Compound	Space group	Case	Functional	Remark	Result
RbCdCl₃ (rubidium cadmium trichloride)	Pnma	-	r2SCAN+rVV10 with HSE06 band edges	only lower bounds	p-type pinning energy E_pin(p) − E_VBM 0.28 eV; EC − EF at the n-type dopability limit 0.67 eV
cubic yttrium sesquioxide	-	gold interstitial (Auᵢ)	DFT-HSE06	further charges may be stable	(4+/3+) charge transition level above the VBM 0.08 eV; (4+/3+) charge transition level below the CBM 5.57 eV; (3+/2+) charge transition level above the VBM 1.21 eV; (3+/2+) charge transition level below the CBM 4.44 eV; (2+/+) charge transition level above the VBM 1.24 eV; (2+/+) charge transition level below the CBM 4.41 eV
ordered CoSb₀.₅As₀.₅	P6̄m2	-	r2SCAN+rVV10	-	rigidity modulus 76 GPa; E-modulus 196 GPa
melt-quenched amorphous Zr₀.₃₇La₀.₃₆Hf₀.₂₇O₁.₈₂	-	-	r2SCAN+rVV10	a learned potential made the glass; this method failed its lab check; its conductivities tend to be low	Allen–Feldman thermal conductivity κAF at 300 K 0.824 W/(m·K); coefficient of thermal diffusivity at 300 K 0.349 mm²/s
UPS (100)	P4/nmm	5.6 Å thick film	PBEsol+D4	-	electronic DOS in a window of about ±0.2 eV centered on the Fermi energy 1.877 states/eV per atom; spin polarization around the Fermi energy 82.37 %; highest spin magnetic moment among all atomic sites 1.767 Bohr magnetons
wurtzite GaSb	P63mc	Sn on Ga's site	DFT-HSE06	-	(+/0) charge transition level above the VBM 0.74 eV; (+/0) charge transition level below the CBM 0.00 eV
Cr₂Pd₃Pt₃	Pmmm	-	DFT-r2SCAN	-	plasma frequency ωp 4.75 eV; rms band velocity at the Fermi level 3.18 ×10⁵ m/s; ρ·λ 7.75 ×10⁻¹⁶ Ω m²; smallest principal plasma frequency 4.52 eV; ωp,max 4.90 eV; ρλ along the most favorable axis 7.27 ×10⁻¹⁶ Ω m²
P6₃/mmc K₃Sb (0001)/P6₃/mmc MoSe₂ (0001) heterojunction	-	-	r2SCAN+rVV10 with HSE06 band edges	-	VBM of K₃Sb relative to MoSe₂ 1.00 eV; CBM of K₃Sb relative to MoSe₂ 0.47 eV